1. Th2SbN2 (I4/mmm, #139): r2SCAN+rVV10 computed energy band gap 0.00 eV
2. Ba4PtO6 (R-3c, #167): DFT (r2SCAN) theoretical density 7.25 g/cm3, formation energy with respect to competing phases -27 meV per atom, cohesion energy 5.17 eV per atom